First-principles data

We ran DFT-r2SCAN on Ag4Te3S8 (R-3m) and found that its CIE L* is 72, its CIE 1976 a* coordinate is 2, its CIELAB yellow-blue coordinate b* is -5 and its C*ab is 5.

We ran DFT-r2SCAN on MgPd15Sb4 (P4/mmm) and found that its CIE L* is 84, its CIE 1976 a* coordinate is 0.00, its CIELAB yellow-blue coordinate b* is 2 and its C*ab is 2.

When Tb4SiBr6 (Pbam) is calculated with r2SCAN+rVV10, the CIE L* is 62, the CIE 1976 a* coordinate is -11, the CIELAB yellow-blue coordinate b* is 9 and the C*ab is 14.

We ran DFT-r2SCAN on Zn2In2Sn (P4/mbm) and found that its CIE L* is 95, its CIE 1976 a* coordinate is 0.00, its CIELAB yellow-blue coordinate b* is 0.00 and its C*ab is 0.00.

We ran DFT-r2SCAN on Zr2In3 (Fdd2) and found that its CIE L* is 76, its CIE 1976 a* coordinate is 2, its CIELAB yellow-blue coordinate b* is 1 and its C*ab is 2.

We ran DFT-r2SCAN on SrRhGeSi2 (I4mm) and found that its CIE L* is 78, its CIE 1976 a* coordinate is 6, its CIELAB yellow-blue coordinate b* is 8 and its C*ab is 10.

When Co3FeS4 (P-43m) is calculated with DFT-r2SCAN, the CIE L* is 67, the CIE 1976 a* coordinate is 5, the CIELAB yellow-blue coordinate b* is 7 and the C*ab is 8.

When LaPd3Al2 (P6/mmm) is calculated with DFT-r2SCAN, the CIE L* is 80, the CIE 1976 a* coordinate is -4, the CIELAB yellow-blue coordinate b* is 14 and the C*ab is 15.